DFT results

Task: estimate the r2SCAN result for monoclinic cesium tetrafluoroargentate(III) (C2/m, No. 12).
Answer: average volume per atom 18.4 A^3/atom

Task: estimate the r2SCAN+rVV10 result for monoclinic Sr2CrB2O6 (C2/m, No. 12).
Answer: average volume per atom 11.8 A^3/atom

Q: What does r2SCAN give for epsilon-tantalum nitride (P-62m, No. 189)?
A: The ρ is 14.25 g/cm^3, the ΔE vs. competing phases is -108 meV atom⁻¹, the crystal binding energy relative to isolated atoms is 7.73 eV/atom and the electronic DOS g(EF) is 0.082 per eV per atom.
Measurements on it find a density of 13.8 g/cm³ (ε, hexagonal) and a cohesive energy of 7.8 eV per atom (hexagonal, atomization enthalpy at 298 K, thermochemical cycle).

Q: What does LDA give for a nanosheet of hexagonal boron nitride (P-6m2, No. 187) (4 layers)?
A: The energy of cleavage is 0.19 J/m^2.